Computed values

r2SCAN + SOC gives conduction electrons in Mg2BaSb2 (P-3m1) (remark: The undoped crystal's own electrons and holes change the coefficient by 10 μV/K or more up to 10¹⁸ per cm³ at 900 K, and the second set's often at heavier doping and lower temperature too. Those values hang on the gap, and on giving electrons and holes the same relaxation time. r2SCAN usually makes a gap too narrow. HSE06 gives these bands a gap of 1.14 eV) a Seebeck coefficient α for a doping density of 1e+18/cm³ at 300 K of -524 uV/K, a Seebeck coefficient α for a doping density of 1e+19/cm³ at 300 K of -328 uV/K, a Seebeck coefficient α for a doping density of 1e+20/cm³ at 300 K of -148 uV/K and a Seebeck coefficient α for a doping density of 1e+21/cm³ at 300 K of -39 uV/K. r2SCAN + SOC gives electrons in Rb4SnO4 (P-1) a Seebeck coefficient α for a doping density of 1e+18/cm³ at 300 K of -383 uV/K, a Seebeck coefficient α for a doping density of 1e+19/cm³ at 300 K of -194 uV/K and a Seebeck coefficient α for a doping density of 1e+20/cm³ at 300 K of -59 uV/K. HSE06 + SOC gives conduction electrons in AuLa2P2O (C2/m) a Seebeck coefficient α for a doping density of 1e+18/cm³ at 300 K of -340 uV/K, a Seebeck coefficient α for a doping density of 1e+19/cm³ at 300 K of -268 uV/K, a Seebeck coefficient α for a doping density of 1e+20/cm³ at 300 K of -119 uV/K and a Seebeck coefficient α for a doping density of 1e+21/cm³ at 300 K of -30 uV/K. HSE06 + SOC gives hole transport in ordered Ga0.5Al0.5BO3 (R-3) a Seebeck coefficient α for a doping density of 1e+18/cm³ at 300 K of 678 uV/K, a Seebeck coefficient α for a doping density of 1e+19/cm³ at 300 K of 480 uV/K, a Seebeck coefficient α for a doping density of 1e+20/cm³ at 300 K of 286 uV/K and a Seebeck coefficient α for a doping density of 1e+21/cm³ at 300 K of 126 uV/K. r2SCAN + SOC predicts that conduction electrons in Zn3Cs2S4 (Ibam) has a Seebeck coefficient α for a doping density of 1e+18/cm³ at 300 K of -423 uV/K, a Seebeck coefficient α for a doping density of 1e+19/cm³ at 300 K of -234 uV/K, a Seebeck coefficient α for a doping density of 1e+20/cm³ at 300 K of -86 uV/K and a Seebeck coefficient α for a doping density of 1e+21/cm³ at 300 K of -30 uV/K. r2SCAN + SOC gives holes in SrZrN2 (R-3m) (remark: The undoped crystal's own electrons and holes change the coefficient by 10 μV/K or more up to 10¹⁸ per cm³ at 600 K and up to 10¹⁹ at 900 K, and the second set's often at heavier doping and lower temperature too. Those values, of which some even have their sign reversed, hang on the gap, and on giving electrons and holes the same relaxation time. r2SCAN usually makes a gap too narrow. HSE06 gives these bands a gap of 1.15 eV) a Seebeck coefficient α for a doping density of 1e+18/cm³ at 300 K of 473 uV/K, a Seebeck coefficient α for a doping density of 1e+19/cm³ at 300 K of 282 uV/K, a Seebeck coefficient α for a doping density of 1e+20/cm³ at 300 K of 122 uV/K and a Seebeck coefficient α for a doping density of 1e+21/cm³ at 300 K of 50 uV/K. HSE06 + SOC predicts that hole transport in bismuth telluride (P-3m1) has a Seebeck coefficient α for a doping density of 1e+18/cm³ at 300 K of 42 uV/K, a Seebeck coefficient α for a doping density of 1e+19/cm³ at 300 K of 265 uV/K, a Seebeck coefficient α for a doping density of 1e+20/cm³ at 300 K of 111 uV/K and a Seebeck coefficient α for a doping density of 1e+21/cm³ at 300 K of 51 uV/K. HSE06 + SOC predicts that hole transport in MoY2SiO8 (I-4) (remark: The holes are so heavy that they may hop rather than move in bands, which the calculation assumes) has a Seebeck coefficient α for a doping density of 1e+18/cm³ at 300 K of 819 uV/K, a Seebeck coefficient α for a doping density of 1e+19/cm³ at 300 K of 620 uV/K, a Seebeck coefficient α for a doping density of 1e+20/cm³ at 300 K of 422 uV/K and a Seebeck coefficient α for a doping density of 1e+21/cm³ at 300 K of 225 uV/K. r2SCAN + SOC gives hole transport in LaCaSrSbO6 (Pc) (remark: The holes are so heavy that they may hop rather than move in bands, which the calculation assumes) a Seebeck coefficient α for a doping density of 1e+18/cm³ at 300 K of 748 uV/K, a Seebeck coefficient α for a doping density of 1e+19/cm³ at 300 K of 550 uV/K, a Seebeck coefficient α for a doping density of 1e+20/cm³ at 300 K of 353 uV/K and a Seebeck coefficient α for a doping density of 1e+21/cm³ at 300 K of 166 uV/K. r2SCAN + SOC predicts that hole transport in defect zinc-blende Si3P4 (remark: The undoped crystal's own electrons and holes change the coefficient by 10 μV/K or more up to 10¹⁸ per cm³ at 600 K and up to 10¹⁹ at 900 K, and the second set's often at heavier doping and lower temperature too. Those values hang on the gap, and on giving electrons and holes the same relaxation time. r2SCAN usually makes a gap too narrow. HSE06 gives these bands a gap of 1.02 eV) has a Seebeck coefficient α for a doping density of 1e+18/cm³ at 300 K of 604 uV/K, a Seebeck coefficient α for a doping density of 1e+19/cm³ at 300 K of 411 uV/K, a Seebeck coefficient α for a doping density of 1e+20/cm³ at 300 K of 239 uV/K and a Seebeck coefficient α for a doping density of 1e+21/cm³ at 300 K of 89 uV/K. HSE06 + SOC gives hole transport in ordered Mg0.5Cd0.5S (P3m1) a Seebeck coefficient α for a doping density of 1e+18/cm³ at 300 K of 580 uV/K, a Seebeck coefficient α for a doping density of 1e+19/cm³ at 300 K of 384 uV/K, a Seebeck coefficient α for a doping density of 1e+20/cm³ at 300 K of 207 uV/K and a Seebeck coefficient α for a doping density of 1e+21/cm³ at 300 K of 67 uV/K. r2SCAN + SOC gives hole transport in Al4CdO7 (C2/c) a Seebeck coefficient α for a doping density of 1e+18/cm³ at 300 K of 691 uV/K, a Seebeck coefficient α for a doping density of 1e+19/cm³ at 300 K of 493 uV/K, a Seebeck coefficient α for a doping density of 1e+20/cm³ at 300 K of 293 uV/K and a Seebeck coefficient α for a doping density of 1e+21/cm³ at 300 K of 81 uV/K. r2SCAN + SOC gives electrons in CaIn2As2 (R-3m) (remark: The undoped crystal's own electrons and holes change the coefficient by 10 μV/K or more up to 10¹⁸ per cm³ at 600 K and up to 10¹⁹ at 900 K, and the second set's often at heavier doping and lower temperature too. Those values hang on the gap, and on giving electrons and holes the same relaxation time. r2SCAN usually makes a gap too narrow. HSE06 gives these bands a gap of 0.44 eV) a Seebeck coefficient α for a doping density of 1e+19/cm³ at 300 K of -120 uV/K and a Seebeck coefficient α for a doping density of 1e+20/cm³ at 300 K of -65 uV/K. r2SCAN + SOC gives hole transport in ZrGe2F8 (C2/m) a Seebeck coefficient α for a doping density of 1e+18/cm³ at 300 K of 706 uV/K, a Seebeck coefficient α for a doping density of 1e+19/cm³ at 300 K of 508 uV/K, a Seebeck coefficient α for a doping density of 1e+20/cm³ at 300 K of 312 uV/K and a Seebeck coefficient α for a doping density of 1e+21/cm³ at 300 K of 136 uV/K. HSE06 + SOC gives hole transport in monocalcium aluminate (P21/m) a Seebeck coefficient α for a doping density of 1e+18/cm³ at 300 K of 590 uV/K, a Seebeck coefficient α for a doping density of 1e+19/cm³ at 300 K of 392 uV/K, a Seebeck coefficient α for a doping density of 1e+20/cm³ at 300 K of 194 uV/K and a Seebeck coefficient α for a doping density of 1e+21/cm³ at 300 K of 45 uV/K. r2SCAN + SOC predicts that conduction electrons in HgAg2GeTe3S (Cm) (remark: The undoped crystal's own electrons and holes change the coefficient by 10 μV/K or more up to 10¹⁸ per cm³ at 600 K and up to 10¹⁹ at 900 K, and the second set's often at heavier doping and lower temperature too. Those values hang on the gap, and on giving electrons and holes the same relaxation time. r2SCAN usually makes a gap too narrow. HSE06 gives these bands a gap of 0.62 eV) has a Seebeck coefficient α for a doping density of 1e+18/cm³ at 300 K of -312 uV/K, a Seebeck coefficient α for a doping density of 1e+19/cm³ at 300 K of -156 uV/K and a Seebeck coefficient α for a doping density of 1e+20/cm³ at 300 K of -75 uV/K.